Simulation summary

barium niobium gallium silicate (space group P321) by HSE06 => magnetic moment 0.00 Bohr magnetons per atom
potassium copper neptunium sulfide KCuNpS₃ (space group Cmcm) by r2SCAN (remark: the magnetic order is undecided) => magnetic moment 0.50 Bohr magnetons per atom
Ti5Ni8Al3 (space group Pm-3m) by r2SCAN => magnetic moment 0.00 Bohr magnetons per atom
FeTl₂SbO₆ (space group P1) by r2SCAN+U => magnetic moment 0.00 Bohr magnetons per atom
MgZrNi2 (space group Fm-3m) by r2SCAN => magnetic moment 0.00 Bohr magnetons per atom
palladium cobalt nickel germanide Pd₂Co₅NiGe₄ (space group Fmm2) by MGGAC => magnetic moment 0.42 Bohr magnetons per atom
SmLiTeSe (space group R3̄m), 2 + 2 superlattice by PBEsol => magnetic moment 1.26 Bohr magnetons per atom
cubic perovskite CsCaF3 (space group Pm-3m) by r2SCAN+rVV10 => magnetic moment 0.00 Bohr magnetons per atom
YCo3 (space group R-3m), +1.6% uniaxial strain along [0001] by vdW-DF-cx => magnetic moment 0.81 Bohr magnetons per atom [experiment: unstrained YCo3 (R-3m): saturation moment per atom 0.38 μB (crystalline, average Co moment)]
Cu2TiSe3 (space group C2/m) by r2SCANh => magnetic moment 0.00 Bohr magnetons per atom
intermetallic Co₂Ir₃Pt₂ (space group Cmmm) by r2SCAN => magnetic moment 0.00 Bohr magnetons per atom
manganese tungsten oxide (space group P1̄), on the lattice of CuWO4 by PBEsol (remark: doubtful: two programs disagree under PBEsol) => magnetic moment 0.83 Bohr magnetons per atom
cesium iron gallium sulfide Cs₂FeGaS₄ (space group C2) by r2SCAN+rVV10 => magnetic moment 0.00 Bohr magnetons per atom
Ca2ZnIrO6 (space group C2/m) by r2SCAN => magnetic moment 0.00 Bohr magnetons per atom
calcium manganese arsenide CaMn₂As₂ (space group P3̄m1), +3% biaxial strain in the (0001) plane by MS2 (remark: not the ground state; doubtful: the run may have ended in a false, metastable or unconverged electronic or spin state) => magnetic moment 0.84 Bohr magnetons per atom
sodium manganese indium selenide Na₃Mn₂InSe₆ (space group C2/m) by r2SCAN => magnetic moment 0.67 Bohr magnetons per atom
intermetallic Y₅Sn₂Bi₂ (space group Cmce) by r2SCAN+rVV10 (remark: the magnetic order is undecided) => magnetic moment 0.11 Bohr magnetons per atom
manganese gold nitride Mn₃AuN (space group Pm3̄m) by r2SCAN+SOC (remark: not the ground state) => magnetic moment 2.21 Bohr magnetons per atom
manganese boride Mn₂B₃ (space group Cmcm), spins alternating (001) planes by HSE06 => magnetic moment 0.00 Bohr magnetons per atom
calcium manganese tin oxide CaMnSnO₄ (space group Pmc2₁) by r2SCAN+U => magnetic moment 0.00 Bohr magnetons per atom
lanthanum aluminum selenide La₂AlSe₅ (space group P2₁/m) by r2SCAN+rVV10 => magnetic moment 0.00 Bohr magnetons per atom
lanthanum bismuth protactinium oxide La₁₂Bi₃PaO₂₈ (space group C2/m) by r2SCANh => magnetic moment 0.00 Bohr magnetons per atom
Sm2Mn3Sb4S12 (space group C2/m) by r2SCAN+D4 (remark: in its own antiferromagnetic order; 4f moments left out) => magnetic moment 0.00 Bohr magnetons per atom
terbium copper sulfide Tb₄CuS₃ (space group R3̄m) by r2SCAN (remark: 4f moments left out) => magnetic moment 0.00 Bohr magnetons per atom